ordered ScGa0.25Al0.75 [R-3m] was studied in DFT (r2SCAN), where its enthalpy of formation equals -0.51 eV per atom. Within DFT (r2SCAN), Li2O2 [C2/m] is found to have a main Raman peak position of 879 cm-1, a percentage contribution of the strongest mode to the total integrated Raman intensity of 77, a scattering efficiency of the most intense Raman band of 540 ×10⁻⁹ per cm per sr, a total Raman efficiency S_tot of 690 ×10⁻⁹ per cm per sr and a ⟨ε∞⟩ of 2.68. Rb2BaZn2O4 [C2/m] was studied in DFT (r2SCAN), where its electron occupation of the 4p subshell per rubidium atom equals 6.0, its Rb 4p-band center vs. VBM (occupied states) equals -10.42 eV, its electron occupation of the 5p subshell per barium atom equals 5.9, its Ba 5p-band center vs. VBM (occupied states) equals -10.72 eV, its electron occupation of the 3d subshell per zinc atom equals 9.9 and its Zn 3d-band center vs. VBM (occupied states) equals -5.05 eV. C8H6I4 [P-1] (under an applied pressure of 6 GPa) was studied in r2SCAN+D3(BJ), where its CBM effective mass equals 1.54 m0. Experiment gives Pb5V3O12Cl (P63/m) a density of 6.88 g/cm³ (vanadinite, from specific gravity). vanadinite (Pb5V3O12Cl) was studied in DFT (r2SCAN), where its energy above the hull (EAH) equals 0.0 meV/atom, its E_coh per atom equals 5.08 eV per atom, its theoretical density equals 6.86 g cm⁻³ and its DFT+SOC formation energy equals -1.975 eV per atom. Fr3(B12H12)I [R-3m] was studied in hybrid DFT (HSE06), where its theoretical minimum direct band gap equals 5.28 eV, its theoretical Eg^SOC equals 5.00 eV and its theoretical minimum direct band gap with spin-orbit coupling equals 5.00 eV. Within DFT (r2SCAN), SrRh6As4 [P-6m2] is found to have a ρa(300 K) of 53 μΩ·cm and a c-axis resistivity at 300 K of 57 μΩ·cm. Within r2SCAN+U, the (100) surface of Fe2TeO6 [P42/mnm] (ending in 3 O over Fe2Te) is found to have an outward relaxation of surface O atoms relative to the slab center of 0.09 Å.